DFT (r2SCAN) run on RhRuY4 (space group C2/c), 99Ru Mössbauer spectrum finished: isomer shift against Ru metal (Ru) = 0.17 mm/s, quadrupole coupling (Ru) = -1.00 mm/s, field gradient Vzz (Ru) = -12.9 ×10²¹ V/m², field gradient's asymmetry (Ru) = 0.18
r2SCAN+rVV10 run on Ra2NF (space group R-3m) finished: formation energy = -1.82 eV/atom
hybrid DFT (HSE06) run on ordered Rb0.25K0.25Na0.5Br (space group P2/m) finished: calculated least direct gap = 5.43 eV, calculated band gap with spin-orbit coupling = 5.26 eV, calculated least direct gap with spin-orbit coupling = 5.26 eV
PET-OMat-S (machine-learned potential) run on CdNi3 (space group Pmm2) finished: formation energy = 0.17 eV/atom